First-principles data

monoclinic Sn8PdAgNi4 [C2/m, #12] | MACE-MPA-0 (machine-learned potential) | cell volume 566.0 Å³ | number of atoms in the cell 28
GeSi8As7 [P2/m] | r2SCAN meta-GGA | unit cell volume (Z = 2) 824.3 Å³
tetragonal GaInNa2Te4 [I-42m, #121] | TM | unit-cell volume 564.9 Å³ | number of atoms in the cell 16 | volume per atom 35.31 Å³
triclinic IBr3Cl [P1, #1] | r²SCAN+rVV10 | unit-cell volume (Z = 2) 342.6 Å³ | volume per atom 34.26 Å³
monoclinic Co2NbB [P21/c, #14] | DFT (PBEsol) | cell volume 167.4 Å³ | number of formula units Z 4 | volume per atom 10.46 Å³
trigonal AlHfCN [P3m1, #156] | r2SCAN meta-GGA | cell volume (Z = 1) 48.00 Å³
trigonal MoMg3 [P-3m1, #164] | r2SCAN meta-GGA | unit cell volume 76.48 Å³ | number of formula units Z 1
tetragonal rubidium tetrachlorozincate (Rb2ZnCl4) [I4/mmm, #139] | AM05 | unit cell volume 403.0 Å³ | number of atoms in the cell 14
triclinic TiSiSe3 [P-1, #2] | r²SCAN+rVV10 | volume of the unit cell 226.2 Å³ | number of formula units Z 2 | volume per atom 22.62 Å³
hexagonal Mn6ScP4 [P-6m2, #187] | DFT (PBE) | volume of the unit cell (11 atoms) 134.3 Å³
orthorhombic Y4SiPTe2 [Imma, #74] | DFT-LDA | volume of the conventional unit cell (32 atoms) 799.2 Å³ | volume per atom 24.98 Å³
orthorhombic IrTa [Cmcm, #63] | DFT (PBEsol) | unit cell volume 129.0 Å³ | number of formula units Z 4
rhombohedral GaInPSb [R3m, #160] | PET-OMat-S (machine-learned potential) | cell volume (hexagonal axes, 12 atoms) 337.7 Å³
Tl [P63/mmc] | DFT (PBE) | volume of the conventional unit cell (2 atoms) 62.11 Å³ | volume per atom 31.06 Å³
rhombohedral Al2AsSb [R3m, #160] | r2SCAN meta-GGA | unit cell volume (hexagonal axes) 313.5 Å³ | number of formula units Z 3 | volume per atom 26.12 Å³
Sc2TaNbO8 [C2] | MACE-MPA-0 (machine-learned potential) | volume of the unit cell 581.6 Å³ | number of formula units Z 4 | volume per atom 12.12 Å³
orthorhombic GaAu2Y2 [Cmmm, #65] | r2SCAN meta-GGA | unit-cell volume (10 atoms) 221.9 Å³
rhombohedral Al4In3P4As3 [R3m, #160] | DFT (PBEsol) | unit-cell volume (hexagonal axes) 988.1 Å³ | number of atoms in the cell 42 | volume per atom 23.53 Å³
cubic RhAsSe [P213, #198] | DFT (PBEsol) | cell volume (Z = 4) 207.6 Å³
rhombohedral SnFeF6 [R-3, #148] | DFT (PBE) | cell volume (hexagonal axes, Z = 3) 367.4 Å³
TaW2N3 [Cm] | r2SCAN meta-GGA | volume of the unit cell (Z = 2) 124.4 Å³
orthorhombic BiCuS2 [Fdd2, #43] | r2SCAN meta-GGA | unit cell volume 714.9 Å³ | number of formula units Z 8 | volume per atom 22.34 Å³
tetragonal CoMnTi2 [P4/mmm, #123] | DFT-LDA | unit cell volume (Z = 1) 48.75 Å³ | volume per atom 12.19 Å³
trigonal Sn2AgIn2 [P3m1, #156] | DFT (PBEsol) | cell volume (5 atoms) 128.5 Å³